When MgO [#216] is calculated with DFT (r2SCAN), the magnetic moment per formula unit is 0.00 μB.
When Mn₃CrWN₅ [#4] is calculated with r2SCAN+rVV10, the magnetic moment per formula unit is 2.0 μB.
We ran r2SCAN+U+rVV10 on MgSb2O6 [P42/mnm] and found that its magnetic moment is 0.00 μB/formula unit.
We ran DFT (PBEsol) on NbNi₈ [#139] and found that its net magnetic moment per f.u. is 0.66 μ_B.
We ran DFT (PBEsol) on Ti4Hg2N [Fd-3m] and found that its total magnetization is 0.00 μB per formula unit.
When Pt(CH₅N)₂(C₅H₆ON₃)₂·4H₂O [#2] is calculated with r2SCAN+rVV10, the magnetic moment is 0.00 μB/formula unit.
When KNaAu₂O₄ [#12] is calculated with DFT (r2SCAN), the total magnetic moment per formula unit is 0.00 μB.
We ran DFT (PBE) on V₄WN₅ [#187] and found that its net magnetic moment is 0.00 μB/formula unit.
When Zr3Co2IrGa3 [P-62m] is calculated with DFT (r2SCAN), the total magnetic moment per formula unit is 0.00 μB.
We ran DFT (r2SCAN) on SrMg₂N₂ [#164] and found that its magnetic moment per formula unit is 0.00 μB.
We ran r2SCAN+U on Mg3V2Si4O14 [C2/c] and found that its net moment is 4.00 μB/formula unit.
We ran r2SCAN+rVV10 on Mg₃Zn₁₂AlOF₃₁ [#1] and found that its total spin moment per formula unit is 0.00 μB.
When BiCuSe₂ [#164] is calculated with r2SCAN+rVV10, the total spin moment is 0.00 μB per formula unit.
We ran DFT (r2SCAN) on Y₄Th₃RuGe₂Si₁₀ [#6] and found that its net magnetic moment per f.u. is 0.00 μ_B.
We ran DFT (r2SCAN) on 1T-CrSe₂ and found that its net magnetic moment is 2.32 μB per formula unit.
When Sn3As4 [P-3m1] is calculated with r2SCAN+rVV10, the magnetic moment per formula unit is 0.00 μB.
When BaSrCe₂O₆ [#146] is calculated with DFT (r2SCAN), the magnetic moment is 0.00 μB per formula unit.
When BaSrO₂ [#141] is calculated with DFT (r2SCAN), the total spin moment is 0.00 μB/formula unit.
When SrV₂O₆ [#36] is calculated with DFT (r2SCAN), the net magnetic moment per f.u. is 0.00 μ_B.
When brucite-type Cd(OH)₂ is calculated with r2SCAN+D4, the net magnetic moment is 0.00 μB per formula unit.
When Rb2LaReO6 [Fm-3m] is calculated with DFT (PBE), the net moment per formula unit is 0.00 μB.
We ran DFT-LDA on Cu₃Co₂PtNi₂ [#69] (remark: another spin order may be lower) and found that its net magnetic moment per f.u. is 4.42 μ_B.
We ran DFT (r2SCAN) on Ti₂WPd [#225] and found that its magnetic moment is 0.00 μB/formula unit.
We ran r2SCAN+rVV10 on CuNbO₃ [#12] and found that its magnetic moment is 0.00 μB/formula unit.
We ran r2SCAN0 on inverse Heusler Fe₂CoSi (remark: in its own antiferromagnetic order) and found that its total magnetic moment is 0.00 μB per formula unit.
When AgZn2InS4 [I-42m] is calculated with DFT (r2SCAN), the total magnetic moment per formula unit is 0.00 μB.
When Cu3Al [Pmmn] is calculated with DFT (r2SCAN), the net moment is 0.00 μB/formula unit.
We ran DFT (r2SCAN) on Ga2B4P5O20(PO4) [P-4] and found that its magnetic moment per formula unit is 0.00 μB.
When Ag₁₂PbHg₆Ge₅S₂₄ [#1] is calculated with r2SCANh, the total spin moment is 0.00 μB/formula unit.
When CsFePaO₅ [#15] is calculated with r2SCAN+U, the total magnetic moment is 0.00 μB/formula unit.
We ran r2SCAN+rVV10 on SrSe₂O₅ [#2] and found that its net magnetic moment is 0.00 μB/formula unit.
When In₄As₃S [#121] is calculated with r2SCAN+rVV10, the magnetic moment per formula unit is 0.00 μB.